Calculated properties

| crystal | symmetry | system | functional | remark | result |
|---|---|---|---|---|---|
| Ru₄Al₃In₉ | P1 | biaxial ε∥ = +1.2%, (001) plane | SevenNet-l3i5 (machine-learned potential) | - | energy relative to the unstrained cell 2.112 meV/atom; mean in-plane stress, positive in tension 1.285 GPa |
| Nb₉O₂₁(PO₄) | I4̄ | Mn(Nb) defect, 8g (0.11, 0.22, -0.01) | r2SCAN with HSE06 band edges | further charges may be stable; By its imaginary polar vibration the perfect crystal would distort at 0 K, and these numbers are for the undistorted form | transition level above valence band (-1/-2) 2.64 eV |
| KNaOsBr6 | P-31c | - | hybrid DFT (HSE06) | - | computed least direct gap 1.51 eV |
| PtCu₅Au₄ | P4/mmm | - | DFT (r2SCAN) | - | permittivity at 633 nm (ε1) -9.4; permittivity at 633 nm (ε2) 12 |
| CaFe₃O(PO₄)₃ | P2₁/m | - | r2SCAN+U | - | elastic constant (C11) 128 GPa; elastic constant (C12) 63.0 GPa; elastic constant (C13) 67.6 GPa; elastic constant (C22) 255 GPa; elastic constant (C23) 62.5 GPa; elastic constant (C33) 184 GPa |
| Pb2HgO2(SO4) | C2 | - | DFT (r2SCAN) | - | distance to the next valence band 0.46 eV |
| Fe₂OF₃ | Pmn2₁ | - | hybrid DFT (HSE06) | - | sizes of the largest moments within atomic spheres (Fe) 3.90 μB |
| Mn₃SiC | Cmcm | - | DFT (r2SCAN) | - | colour CIELAB (L*) 76; colour CIELAB (a*) -1; colour CIELAB (b*) 1; colour CIELAB (C*) 1 |
| amorphous Al70Hf18Si12 oxynitride with 50% N | - | - | r2SCAN+rVV10 | a learned potential made the glass | electronic dielectric constant 4.04; static dielectric constant 12.7 |
| C-type Y₂O₃ | - | Mnᵢ defect, under the most favorable growth conditions for the defect | r2SCAN with HSE06 band edges | - | formation energy with Fermi level at valence band top (charge -1) 9.59 eV; formation energy with Fermi level at valence band top (charge -2) 15.27 eV; formation energy with Fermi level at valence band top (charge -3) 20.91 eV |
| Cu₃Au(111) bonded to PdSi(011) (MnP structure) | - | - | r2SCAN+rVV10 | - | work of separation 2.71 J/m²; work of adhesion (at most twice the metal's surface energy) 2.71 J/m²; contact angle 48 degrees; spacing 1.64 Å |
| InGaAl₂O₆ | C2/c | 600 K | DFT (r2SCAN) | - | lattice thermal conductivity 3.3 W/(m K); isotopically pure lattice thermal conductivity 3.3 W/(m K); lattice thermal conductivity in 100 nm grains 2.7 W/(m K); lattice thermal diffusivity 1.0 mm²/s; isochoric heat capacity 3.22 MJ/(m³ K); heat capacity weighted anharmonic linewidth percent of frequency 5.0 |